First-principles data

crystal, space group, case, functional, remark, result
Rb2LiPBr6, Fm-3m, -, r²SCAN+rVV10, -, VB1–VB2 splitting 0.41 eV
ScNi5, P6/mmm, -, DFT (r2SCAN), -, local magnetic moment on Sc -0.12 μB
ScInAl2O6, R3, -, DFT (r2SCAN), -, calculated direct gap Eg^dir 4.27 eV
(110)-oriented Ag2CdGeTeSe3 surface, Cm, "outermost layer half a plane of Cd, subsurface Se, from the bulk band edges", hybrid DFT (HSE06), -, surface electron affinity (EA) 5.06 eV
AuAsS, Pca21, "F substituting for S (FS), in the growth that favours it most", r²SCAN+rVV10 with HSE06 band edges, -, charge-state +1 formation energy (EF at the VB maximum) 1.45 eV; charge-state 0 formation energy (EF at the VB maximum) 2.05 eV; charge-state -1 formation energy (EF at the VB maximum) 2.38 eV; charge-state -2 formation energy (EF at the VB maximum) 3.23 eV; charge-state -3 formation energy (EF at the VB maximum) 4.28 eV
La6Pt3Ag, P21/m, -, DFT (r2SCAN), -, average volume per atom 31.7 Å^3/atom
a-Si26.1Zr8.7O56N9.1, -, -, r²SCAN+rVV10, a learned potential made the glass, high-frequency relative permittivity (ε∞) 2.98; static dielectric constant κ 7.32
Li4SrAs2, R-3m, "(11-20) surface, 4.4 Å film", DFT (LDA), -, surface energy γ 0.76 J m⁻²
Sm2O2(CO3), Cmcm, -, DFT (r2SCAN), 4f levels left out, energy above the convex hull 0.0 meV atom⁻¹; volumetric mass density 6.28 g/cm3
CTe2, Cmce, at 3 GPa, DFT (r2SCAN), -, electronic DOS in a window of about ±0.2 eV centered on the Fermi energy 0.094 states/eV per atom
Zn24Se6S17, Pm, (010) surface, DFT (r2SCAN), -, surface energy γ 0.46 J m⁻²
NiSnO3, R-3, -, PBEsol+DMFT, -, largest paramagnetic-state d-shell local moment at long times 1.891 μB; maximum instantaneous local moment of a d shell 1.921 μB
GdSi in contact with AlP(001), -, -, DFT (r2SCAN), -, interface energy per unit area -0.0267 J m⁻²
SrO2, I4/mmm, +1% uniaxial strain along [100], hybrid DFT (HSE06), -, calculated minimum direct energy gap 4.542 eV; strain energy 0.679 meV atom⁻¹; uniaxial tensile stress (negative in compression) 1.489 GPa
Cs2Am3O6, C2/m, -, DFT (r2SCAN), -, calculated energy gap Eg in the insulating spin channel 4.54 eV
Cr3PtB3, Cmcm, -, DFT (r2SCAN), -, mean Bader effective charge QB of Cr 0.97 e; mean Bader effective charge QB of Pt -1.15 e; mean Bader effective charge QB of B -0.59 e
MgNi2In2, P21/m, -, DFT (r2SCAN), -, "resistivity × MFP, worst axis 16.8 ×10⁻¹⁶ Ω m²"
ordered FeSe0.5S0.5, P4mm, at 300 K, r²SCAN+rVV10, -, lattice contribution to the thermal conductivity 6.5 W m⁻¹ K⁻¹; isotope-pure lattice thermal conductivity (LTC) 6.5 W m⁻¹ K⁻¹; κph with boundary scattering for 100 nm grains 4.2 W m⁻¹ K⁻¹; phononic thermal diffusivity 3.3 mm²/s; heat capacity at constant volume (Cv) 1.93 MJ/(m³ K); heat-capacity-weighted anharmonic linewidth (% of frequency) 1.4
SrAu9Sn2, R-3m, 119Sn Mössbauer spectrum, DFT (r2SCAN), -, isomer shift at Sn nuclei (CaSnO3 or SnO2 standard) 2.98 mm/s; QS(Sn) 0.10 mm/s; electric field gradient (EFG) Vzz at tin nuclei -1.15 ×10²¹ V/m²; EFG asymmetry parameter η at the Sn site 0.28
MoMn4Ru3, P-6m2, "double counting: fixed, bands: pbesol, kelvin: 600", "PBEsol+DMFT at 600 K with a fixed double counting, paramagnetic", -, DMFT-calculated electronic gap of the paramagnet 0.0 eV; maximum persistent local magnetic moment along one axis in the paramagnetic state (DMFT) 3.01 μB; largest instantaneous local magnetic moment along one axis from DMFT 3.35 μB
MgCdHfO4, P4122, -, "r²SCAN+U, scaled to measurement", -, r²SCAN+U emission energy Eem of Mn²⁺ 1.73 eV
RbCrReO6, C2, -, r²SCAN+U, -, average volume per atom 15.6 Å^3/atom
Ni(111) on a Hf-terminated SrHfO3(010) substrate, -, -, r²SCAN+rVV10, this method failed a lab check: a work of adhesion's change between two substrates, work of separation 1.57 J m⁻²; work of adhesion Wad (at most 2γ_metal) 1.57 J m⁻²; contact angle (CA) 111 °
Cd2HgZnTe4, Pmm2, -, hybrid DFT (HSE06), -, calculated widest gap in the density of states around EF 1.201 eV; calculated ε(lowest unoccupied) − ε(highest occupied) 1.201 eV